DFT results

RbScHf2Se6 (space group P-31m) | r2SCAN | ⟨γ⟩_Wulff 0.30 J/m² | dominant facet family's share of the equilibrium crystal shape (ECS) area 46 % | particle flatness (Wulff model) 2.34 | elongation of the equilibrium crystal shape 1 | sphericity of the equilibrium crystal shape 0.81 | ΔEf (5 nm particle) -1.633 eV atom⁻¹
Ba6Sn7S20 (space group C2/c) | r²SCAN+rVV10 | shear modulus 17.9 GPa | Young's modulus (Y) 46.1 GPa | Poisson's ratio ν 0.29 | ρ_calc 4.22 g/cm^3 | incompressibility K 35.4 GPa | universal anisotropic index 0.12 [experiment: Ba6Sn7S20 (monoclinic): density = 4.236 g/cm³ (single crystal, X-ray diffraction)]
NbSe3 (space group Cmcm) | r²SCAN+rVV10 | formation energy -0.77 eV atom⁻¹
PuCl3 (space group P6_3/m), +1.5% biaxial strain in the (0001) plane | PBEsol+SOC | maximum site-projected spin moment 4.646 μB | maximum absolute local orbital moment 3.424 μB
Ta2MoLi (space group P4/mmm) | SG4 | formation energy 0.25 eV atom⁻¹
Ag2HgAuF8 (space group P-1) | r2SCAN | bandgap calculated with spin–orbit coupling (SOC) 0.00 eV
Mg2NiF6 (space group P4_2/mnm) | r²SCAN+U (remark: without LO-TO splitting) | ω_max(Γ) 576 cm⁻¹
Sn3ZnO4 (space group Amm2), Sb replacing Zn (Sb_Zn) (site 1 of 2), 1 in 4 | TM (remark: doubtful: it includes the strain energy of another functional's geometry) | substitution energy E_sub -0.20 eV
amorphous In69Sn21Zn10 oxide | r²SCAN+rVV10 (remark: a learned potential made the glass) | electronic contribution to the dielectric constant 4.47 | ε_static 16.6
orthorhombic SrPbO3 | r2SCAN | second-order elastic constant C11 201 GPa | second-order elastic constant C12 79.9 GPa | second-order elastic constant C13 97.3 GPa | second-order elastic constant C22 203 GPa | second-order elastic constant C23 85.1 GPa | second-order elastic constant C33 188 GPa
CsEuZnTe3 (space group Cmcm) | r²SCAN+rVV10 | dNN(Zn–Te) 2.64 Å | dNN(Eu–Te) 3.13 Å | dNN(Cs–Te) 3.80 Å
Mg3PdGa (space group Pmmn) | HSE06 | calculated VBM–CBM gap 0.00 eV
Ba2LuHfHO5 (space group Pma2) | r2SCAN | calculated smallest direct gap 3.42 eV
rocksalt-derived Mg2NbN3 (space group C2/m) | r²SCAN+SOC | valence-band spin splitting 0.00 meV | linear spin-splitting coefficient for holes 0.00 eV Å | spin splitting of the conduction band 0.00 meV | CB spin-splitting coefficient α 0.00 eV Å
C13H11FO4 (space group P-1) | r²SCAN+rVV10 | hole effective mass at 22 degrees from the crystallographic a direction 24 m₀
Re2RuZn2P3 (space group Pnma) | r²SCAN+rVV10 | volume 13.6 A^3/atom